VMo3 (Immm), (010) surface, 10.9 Å film by DFT (PBEsol) → density of states within about 0.2 eV of the Fermi level 0.813 states/eV per atom
ZnBe3Se4 (No. 215), Zn-site vacancy by r2SCAN with HSE06 band edges (remark: further charges may be stable) → emission width at 300 K (electron capture at charge -1) 0.34 eV
IrSbTe (No. 198), hole carriers by HSE06 + SOC → Seebeck coefficient at 600 K (doping 1e+18 per cm³) 665 μV/K, Seebeck coefficient at 600 K (doping 1e+19 per cm³) 468 μV/K, Seebeck coefficient at 600 K (doping 1e+20 per cm³) 276 μV/K, Seebeck coefficient at 600 K (doping 1e+21 per cm³) 110 μV/K
Ca4Fe3CrO10 (No. 14) by r2SCAN+U → volume 12.3 Å³/atom
Mg6ZnGa (No. 38) by r2SCAN meta-GGA → resistivity times mean free path along worst axis 12.9 ×10⁻¹⁶ Ω m²
Li4NpTa3N8 (No. 166) by r2SCAN meta-GGA → magnetisation 0.13 T, spin polarisation at Fermi level 100 %
TaNi2Zn (No. 225) by r2SCAN meta-GGA → interband ε2 (0.5 eV) 58, interband ε2 (0.75 eV) 51, interband ε2 (1 eV) 25, interband ε2 (1.25 eV) 14, interband ε2 (1.5 eV) 12, interband ε2 (2 eV) 20
La3Ag2NiGa2Sn (No. 38) by DFT (PBEsol) → volume 22.3 Å³/atom